Simulation summary

Pnma GeSe(001) on C2/c GdNbO4(010) by r2SCAN+rVV10 with HSE06 band edges (remark: 4f levels left out) → VBO (GeSe relative to GdNbO₄) 3.32 eV, CBO (GeSe relative to GdNbO₄) -0.53 eV
Ag1 In1 Sc1 Sn1 in Pmmm, No. 47 by r2SCAN meta-GGA → interband ε_2 at 0.5 eV 23, interband ε_2 at 0.75 eV 28, interband ε_2 at 1 eV 32, interband ε_2 at 1.25 eV 33, interband ε_2 at 1.5 eV 36, interband ε_2 at 2 eV 25
Ca2 Fe2 La3 N7 Nb2 P2 in I4/mmm, No. 139 by r2SCAN meta-GGA → bulk modulus 112 GPa
Ga1 In1 N2 in P4̄m2, No. 115, +2% biaxial strain in the (100) plane by PET-OMat-S (machine-learned potential) → total energy per atom referenced to zero strain 10.05 meV/atom, average in-plane stress (tensile positive) 5.702 GPa
Cr4 O7 in P1̄, No. 2 by r2SCAN meta-GGA → computed band gap E_g 0.00 eV
Be1 K4 P2 in R3̄m, No. 166, substitutional Si on the P site (Si_P) by HSE06 hybrid DFT → charge-state transition level (+/0) referenced to the VBM 0.40 eV, charge-state transition level (+/0) under the CBM 1.48 eV, charge-state transition level (0/−) referenced to the VBM 1.48 eV, charge-state transition level (0/−) under the CBM 0.41 eV
a-Ba₀.₇Si₀.₃O₁.₃/GaN stack by r2SCAN with hybrid band edges (remark: a learned potential made the glass) → hole injection barrier 0.719 eV
Sr4As2HBr in R-3m by DFT (PBEsol) (remark: without LO-TO splitting) → highest phonon wavenumber at q = 0 (without LO–TO splitting) 616 cm⁻¹
Au6 Ca2 Sn1 in P3̄m1, No. 164 by r2SCAN meta-GGA → number of electrons in occupied 5d states per Au atom 9.8, occupied Au 5d band center relative to the Fermi level -4.51 eV, number of electrons in occupied 5s states per Sn atom 1.6, occupied Sn 5s band center relative to the Fermi level -7.68 eV, number of electrons in occupied 5p states per Sn atom 3.2, occupied Sn 5p band center relative to the Fermi level -3.39 eV
SrMg5In2 in Immm by r2SCAN meta-GGA → interband ε_2 at 3 eV 11, interband ε_2 at 5 eV 1.8
Ge1 I6 Th1 in P3̄1m, No. 162 by HSE06 hybrid DFT → computed minimum direct energy gap 2.91 eV, computed fundamental gap including spin–orbit effects 2.77 eV, computed smallest same-k valence-to-conduction gap with SOC 2.80 eV
Br2 C1 Y2 in R3̄m, No. 166, at 600 K by r2SCAN+rVV10 → κ_lat 3.3 W/(m K), κ_L (isotopically pure) 3.3 W/(m K), phonon thermal conductivity κ_ph in grains of size 100 nm 2.6 W/(m K), lattice component of thermal diffusivity 1.9 mm²/s, C_V 1.71 MJ/(m³ K), heat-capacity-weighted anharmonic linewidth-to-frequency ratio in percent 4.0
Al1 Ga2 La8 in C2/m, No. 12 by r2SCAN meta-GGA → computed band gap E_g 0.00 eV
Ga1 Mn2 Nb1 in Fm3̄m, No. 225, spins ferromagnetic by HSE06 hybrid DFT → DOS near E_F (about ±0.4 eV) 0.325 states/eV per atom, spin polarization ratio near the Fermi energy -26.18 %, largest on-site spin moment 3.999 Bohr magnetons
Ga3 Sr6 Zn1 in P2₁/m, No. 11 by r2SCAN meta-GGA → maximum ρλ over the transport axes 101 ×10⁻¹⁶ Ω m²
Ba1 O3 Ti1 in Pm, No. 6, neutral O vacancy defect (Vac_O) (next to 1 Ti), 30-atom cell by r2SCAN meta-GGA (remark: doubtful: the cell, or its vacuum, may be too small for this result) → max. displacement of host atoms 0.316 Å
Ag1 Te2 Y1 in P4̄2₁m, No. 113, substitutional I on the Te site (I_Te) by HSE06 hybrid DFT → charge-state transition level (+/0) referenced to the VBM 1.43 eV, charge-state transition level (+/0) under the CBM 0.02 eV
Ca1 S8 Si2 Y2 in Cc, No. 9 by r2SCAN meta-GGA → energy above the ground-state hull 4 meV/atom, cohesive energy per atom 5.00 eV atom⁻¹, mass density 3.02 g/cm³
Heusler MnCo2Si in Fm-3m, +1% biaxial strain in the (001) plane, other dimensions held by PBEsol+DMFT → largest paramagnetic-state d-shell local moment at long times 3.332 Bohr magnetons, highest instantaneous on-site magnetic moment of the d electrons 3.527 Bohr magnetons
Al3 Nb1 Ru6 Ti2 in C2/m, No. 12 by WC → DOS near E_F (about ±0.4 eV) 0.697 states/eV per atom
MgZn7O8 in P3m1, neutral Zn vacancy, site 1b at 1/3 2/3 0.5, Zn-rich by r2SCAN meta-GGA → formation energy before geometry optimization 6.71 eV, net moment change 2 Bohr magnetons
Mg1 S4 Y2 in Cmc2₁, No. 36 by r2SCAN meta-GGA → energy above the ground-state hull 20 meV/atom, cohesive energy per atom 5.29 eV atom⁻¹, mass density 3.62 g/cm³ [experimental value: density = 3.63 g/cm³ (MnY2S4 type, X-ray)]
Cu3AsO4 in I-42m by r2SCAN + SOC (remark: The undoped crystal's own electrons and holes change the coefficient by 10 μV/K or more up to 10²¹ per cm³ at 300 K, up to 10²¹ at 600 K and up to 10²¹ at 900 K, and the second set's often at heavier doping and lower temperature too. Those values, of which some even have their sign reversed, hang on the overlap, and on giving electrons and holes the same relaxation time. r2SCAN can close a real gap. HSE06 gives these bands a gap of 0.39 eV) → intrinsic thermopower at 300 K with a scattering rate proportional to the density of states -135 μV/K, intrinsic thermopower at 600 K with a scattering rate proportional to the density of states -108 μV/K, intrinsic thermopower at 900 K with a scattering rate proportional to the density of states -97 μV/K
Li1 O2 Sc1 in I4₁/amd, No. 141, Sc-on-Li antisite (Sc_Li) by HSE06 hybrid DFT (remark: further charges may be stable) → charge-state transition level (2+/+) referenced to the VBM 5.01 eV, charge-state transition level (2+/+) under the CBM 0.74 eV, charge-state transition level (+/0) referenced to the VBM 5.43 eV, charge-state transition level (+/0) under the CBM 0.33 eV, charge-state transition level (0/−) referenced to the VBM 5.73 eV, charge-state transition level (0/−) under the CBM 0.02 eV